{"formula": "Ca6Si2Sb", "sg": "#71", "xc": "DFT-r2SCAN", "resistivity times mean free path along worst axis [×10⁻¹⁶ Ω m²]": 120}
{"formula": "GaIr2MgBa2", "sg": "#72", "xc": "DFT-r2SCAN", "resistivity times mean free path along worst axis [×10⁻¹⁶ Ω m²]": 85.6}
{"formula": "AuPtSe4", "sg": "#12", "xc": "r2SCAN+rVV10", "resistivity times mean free path along worst axis [×10⁻¹⁶ Ω m²]": 47.7}
{"formula": "Au3LaCa2", "sg": "#123", "xc": "DFT-r2SCAN", "resistivity times mean free path along worst axis [×10⁻¹⁶ Ω m²]": 16.7}
{"formula": "IrNiGe2", "sg": "#26", "xc": "DFT-r2SCAN", "resistivity times mean free path along worst axis [×10⁻¹⁶ Ω m²]": 30.6}
{"formula": "Ga3AgCu4Y2", "sg": "#115", "xc": "DFT-r2SCAN", "resistivity times mean free path along worst axis [×10⁻¹⁶ Ω m²]": 22.3}
{"formula": "ZnAgZr2", "sg": "#99", "xc": "DFT-r2SCAN", "resistivity times mean free path along worst axis [×10⁻¹⁶ Ω m²]": 20.1}
{"formula": "Ag3CuCa2", "sg": "#69", "xc": "DFT-r2SCAN", "resistivity times mean free path along worst axis [×10⁻¹⁶ Ω m²]": 20.0}
{"formula": "Ga2Mg2La", "sg": "#123", "xc": "DFT-r2SCAN", "resistivity times mean free path along worst axis [×10⁻¹⁶ Ω m²]": 15.0}
{"formula": "PtPd4Ba8", "sg": "#166", "xc": "DFT-r2SCAN", "resistivity times mean free path along worst axis [×10⁻¹⁶ Ω m²]": 47.8, "spin polarisation of current [%]": -30}
{"formula": "Zn6Rh5", "sg": "#71", "xc": "DFT-r2SCAN", "resistivity times mean free path along worst axis [×10⁻¹⁶ Ω m²]": 14.2}
{"formula": "GaSr2Si2", "sg": "#12", "xc": "DFT-r2SCAN", "resistivity times mean free path along worst axis [×10⁻¹⁶ Ω m²]": 70.9}
{"formula": "MgPd4Sn3", "sg": "I4/mmm", "xc": "DFT-r2SCAN", "resistivity times mean free path along worst axis [×10⁻¹⁶ Ω m²]": 15.9}
{"formula": "Mg8Ag2Ga", "sg": "Immm", "xc": "DFT-r2SCAN", "resistivity times mean free path along worst axis [×10⁻¹⁶ Ω m²]": 17.1}
{"formula": "LaYTe2", "sg": "R-3m", "xc": "r2SCAN+rVV10", "resistivity times mean free path along worst axis [×10⁻¹⁶ Ω m²]": 14.9}
{"formula": "Al5Zn7Ca", "sg": "#44", "xc": "DFT-r2SCAN", "resistivity times mean free path along worst axis [×10⁻¹⁶ Ω m²]": 19.5}
{"formula": "Ti3InN2", "sg": "#194", "xc": "DFT-r2SCAN", "resistivity times mean free path along worst axis [×10⁻¹⁶ Ω m²]": 22.0}
{"formula": "HfTi2Rh3", "sg": "P4/mmm", "xc": "DFT-r2SCAN", "resistivity times mean free path along worst axis [×10⁻¹⁶ Ω m²]": 24.3}
{"formula": "La4Cu3Al", "sg": "Pmm2", "xc": "DFT-r2SCAN", "resistivity times mean free path along worst axis [×10⁻¹⁶ Ω m²]": 87.0}
{"formula": "TaHfB4", "sg": "#71", "xc": "DFT-r2SCAN", "resistivity times mean free path along worst axis [×10⁻¹⁶ Ω m²]": 10.3}
{"formula": "SnNi9Ta2", "sg": "#123", "xc": "DFT-r2SCAN", "resistivity times mean free path along worst axis [×10⁻¹⁶ Ω m²]": 91.8, "spin polarisation of current [%]": 21}
{"formula": "GaIr2YB", "sg": "#63", "xc": "DFT-r2SCAN", "resistivity times mean free path along worst axis [×10⁻¹⁶ Ω m²]": 28.4}
{"formula": "Zn5Rh6V", "sg": "#65", "xc": "DFT-r2SCAN", "resistivity times mean free path along worst axis [×10⁻¹⁶ Ω m²]": 20.3}
{"formula": "PtLa6Te5", "sg": "#12", "xc": "r2SCAN+rVV10", "resistivity times mean free path along worst axis [×10⁻¹⁶ Ω m²]": 72.8}